Simulation summary

orthorhombic CdBa2O3 [Cmc2_1] by r²SCAN → unit cell volume (24 atoms) 480.5 Å³
orthorhombic Co4Zr3Si4 [Immm] by r²SCAN → unit cell volume 310.6 Å³, number of atoms in the cell 22, volume per atom 14.12 Å³
triclinic SeICl [P1] by r²SCAN+D3(BJ) → unit cell volume 219.4 Å³, number of atoms in the cell 6
SrCuSi [I41md] by GGA-PBEsol → unit cell volume 257.5 Å³, number of formula units Z 4
rhombohedral ZrHf3C4 [R-3m] by GGA-PBE → unit cell volume (hexagonal axes) 305.0 Å³, number of formula units Z 3
tetragonal Al4RhCaSi2 [P4/mmm] by r²SCAN → unit cell volume (8 atoms) 142.1 Å³
AgAlO2 [P3m1] by r²SCAN+D3(BJ) → unit cell volume (Z = 1) 42.23 Å³, volume per atom 10.56 Å³
orthorhombic NiTiGe [Pnma] by GGA-PBE → unit cell volume 169.7 Å³, number of formula units Z 4, volume per atom 14.14 Å³
orthorhombic In4Au [Ccce] by PET-MAD-S 1.6 (machine-learned potential) → unit cell volume 491.4 Å³, number of atoms in the cell 20, volume per atom 24.57 Å³
orthorhombic PuZnTlTe3 [Cmcm] by r²SCAN+rVV10 → unit cell volume (24 atoms) 777.4 Å³
orthorhombic Hf2CuYN4 [Cmcm] by r²SCAN → unit cell volume 384.2 Å³, number of formula units Z 4
cubic GaCsO2 [Fd-3m] by PET-MAD-S 1.6 (machine-learned potential) → unit cell volume (Z = 8) 593.6 Å³, volume per atom 18.55 Å³
hexagonal GaN [P6_3/mmc] by GFN1-xTB (tight binding) → unit cell volume 45.27 Å³, number of formula units Z 2
orthorhombic Sn2PbBaO6 [Amm2] by MACE-MPA-0 (machine-learned potential) → unit cell volume 290.1 Å³, number of formula units Z 2
hexagonal BiBaLi [P-6m2] by rSCAN → unit cell volume (Z = 1) 102.3 Å³
SiO2 [C2/c] by r²SCAN → unit cell volume 950.0 Å³, number of formula units Z 28, volume per atom 11.31 Å³